FeMnO6Ti2 in P1 / r2SCAN+U / ΔE_f: -2.72 eV per atom
N4TiW3 in Pm-3m / r2SCAN / V/N: 10.0 Å^3/atom
LaY2Ru in Cmcm / r2SCAN / net magnetic moment μ: 0.09 μ_B/atom
AgAlZr2 in I4/mmm / r2SCAN / real part of the dielectric function at 633 nm: 0.61 / absorptive part ε_2 of the complex permittivity for 633 nm light: 13
Bi2NbTi3V2 in I4mm / HSE06 / V/N: 17.7 Å^3/atom
PtSeS/SnSb2Te4 vdW heterojunction / r2SCAN+rVV10 with HSE06 band edges / conduction-band offset (PtSeS minus SnSb2Te4): 0.163 eV
MgIn2Te4 in R-3m / r2SCAN+rVV10 / V/N: 34.0 Å^3/atom
Cu2PdTiZn in P2_1/m / r2SCAN / number of electrons in occupied 3d states per Ti atom: 3.0 / barycentre of the filled part of the Ti 3d band referenced to the Fermi energy: -2.34 eV / number of electrons in occupied 4d states per Pd atom: 9.3 / barycentre of the filled part of the Pd 4d band referenced to the Fermi energy: -3.87 eV / number of electrons in occupied 3d states per Cu atom: 9.7 / barycentre of the filled part of the Cu 3d band referenced to the Fermi energy: -3.49 eV
Cu(001) bonded to TiO2(110) (brookite structure) / r2SCAN+rVV10 with HSE06 band edges / Schottky barrier height for electrons: 0.38 eV
BiC2Hf4S in P-6m2 / r2SCAN / reflectance at a wavelength of 450 nm: 46 % / reflectance at a wavelength of 550 nm: 54 % / reflectance at a wavelength of 633 nm: 57 % / reflectance at a wavelength of 650 nm: 57 %
F7FeMgNa2 weberite / r2SCAN+U / calculated bandgap energy: 4.03 eV
Cl6MgZr in P-31c, 300 K / r2SCAN+rVV10 / cubic anharmonic force as a percentage of the harmonic force at classical thermal displacements: 20 / 4ph percentage of the scattering rate of heat-carrying modes: 15 / 100 × κ_C/(κ_P + κ_C): 10
Co2CuVZr2 in P-1 / HSE06 / density of electronic states g(E) within roughly 0.4 eV on either side of the Fermi level: 0.697 states/eV per atom
amorphous Hf0.72Al0.28O0.74N0.74 / r2SCAN+rVV10 (remark: a learned potential made the glass; this method failed its lab check; its conductivities tend to be low) / κ_AF(100 K): 0.356 W m⁻¹ K⁻¹ / κ_AF(150 K): 0.492 W m⁻¹ K⁻¹ / κ_AF(200 K): 0.603 W m⁻¹ K⁻¹ / κ_AF(250 K): 0.690 W m⁻¹ K⁻¹ / κ_AF(400 K): 0.838 W m⁻¹ K⁻¹ / κ_AF(500 K): 0.887 W m⁻¹ K⁻¹
Al3Ge2IrMg3 in P-62m / r2SCAN (remark: metallic, and in good metals electrons carry most of the heat) / B/G: 2.40 / longitudinal sound velocity: 5.14 km/s / speed of sound (transverse waves): 2.66 km/s / v_m: 2.98 km/s / Debye temperature T_D: 342 K / κ_min: 0.87 W m⁻¹ K⁻¹
Au2GaLa8 in C2/m / r2SCAN (remark: metallic, and in good metals electrons carry most of the heat) / B/G: 2.20 / longitudinal sound velocity: 2.75 km/s / speed of sound (transverse waves): 1.47 km/s / v_m: 1.64 km/s / Debye temperature T_D: 155 K / κ_min: 0.32 W m⁻¹ K⁻¹